Computed values

- tetragonal Si2Y, at 300 K: r²SCAN third- to second-order force ratio F3/F2 in percent at classical thermal displacements 22, 4ph percentage of the scattering rate of heat-carrying modes 4, coherence contribution to lattice thermal conductivity in percent 6
- ScInS2 in P63/mmc, -1.5% biaxial strain in the (0001) plane: r²SCAN softest optical mode frequency at q = 0 (negative if unstable) 30.46 cm-1
- S2TaTl in P6_3/mmc: r2SCAN+rVV10 magnetization M 0.00 μB/atom
- AgBaCl6Tl in P312: r2SCAN+rVV10 electron effective mass m* 1.00 mₑ
- Au4In9Y11 in Cmmm: r²SCAN average Bader charge of Y 1.55 e, average Bader charge of Au -1.82 e, average Bader charge of In -1.09 e
- Sn2SrZn in P2_1/m: r²SCAN bare plasma frequency ωpl 4.49 eV, Fermi-surface rms average of vF 9.49 ×10⁵ m/s, product of resistivity and mean free path 25.1 ×10⁻¹⁶ Ω m², minimum unscreened plasma frequency 2.54 eV, maximum plasma energy ħω_p 5.46 eV, ρ0λ along the best axis 18.9 ×10⁻¹⁶ Ω m²
- Bi2GaHf6 in P-62m: PBEsol+SOC TCR at 300 K 0.35 % per K, specific electrical resistance at 77 K 10 μΩ-cm, resistivity of a 8 nm nanowire along the most favorable of the three axes at 300 K 35 μΩ-cm, current-weighted carrier mean free path ℓ (300 K) 8.3 nm, transport relaxation time τtr (Drude model, 300 K) 25 fs, electronic heat conductivity λe at 300 K by the Wiedemann–Franz–Lorenz law 14 W/m·K
- C12H28O4P2Se4 in P-1: r2SCAN+rVV10 shortest C–H bond length 1.09 Å, shortest C–O bond length 1.47 Å, shortest P–O bond length 1.57 Å, shortest P–Se bond length 2.08 Å
- YTe in P63/mmc: r2SCAN+rVV10 formation energy per atom -1.56 eV atom⁻¹
- Pb3SnTe4 in P4/mmm, (001) slab, PbTe-terminated, with SnTe beneath, from the bulk band edges: r2SCAN+rVV10 surface IP 4.01 eV
- amorphous Si22.2P9.5O68.3: r2SCAN+rVV10 (remark: a learned potential made the glass) harmonic specific heat at 500 K 0.962 J g⁻¹ K⁻¹, harmonic specific heat at 600 K 1.03 J g⁻¹ K⁻¹
- Pd2Ta in Immm: WC DOS near EF (about ±0.2 eV) 0.590 states/eV per atom, mean magnitude of the group velocity on the Fermi surface 5.165 10⁵ m/s